Compound	Symmetry	Functional	Result
HInO₂	Pmn2₁, no. 31	WC	conventional cell volume 80.33 Å³; number of atoms in the cell 8
Ag₂Zn₂AlGaSe₆	P1, no. 1	HSE	conventional cell volume 292.7 Å³; number of atoms in the cell 12; volume per atom 24.39 Å³
Ca2CoFeO5	Ima2	r²SCAN+U	conventional cell volume (Z = 4) 443.5 Å³; volume per atom 12.32 Å³
ilmenite-type ZnSnO₃	R3̄, no. 148	SevenNet-l3i5 (machine-learned potential)	conventional cell volume (hexagonal axes, 30 atoms) 357.9 Å³
KNaCrF₅	Cmcm, no. 63	PBE+U	conventional cell volume (Z = 4) 489.9 Å³
SrI₂	P6₃/mmc, no. 194	vdW-DF3-opt2	conventional cell volume 220.4 Å³; number of formula units Z 2
C₁₅H₁₈ClF₂NO	C2, no. 5	r²SCAN+rVV10	conventional cell volume 1312 Å³; number of formula units Z 4; volume per atom 8.630 Å³
BiSb3Te6	R3m	PBE+D3(BJ)	conventional cell volume (hexagonal axes, Z = 3) 959.6 Å³